We ran r2SCAN on Sr2PtP3 in Fmmm, No. 69 and found that its avg. Im ε_inter for λ from 800 to 2500 nm is 13. When GdRhIn in P-62m, No. 189 is calculated with r2SCAN, the avg. Im ε_inter for λ from 800 to 2500 nm is 43. When ScRuH in Pmma is calculated with r2SCAN, the avg. Im ε_inter for λ from 800 to 2500 nm is 18. When Ca2Cu3ZnSn4 in P-4m2, No. 115 is calculated with r2SCAN, the avg. Im ε_inter for λ from 800 to 2500 nm is 21.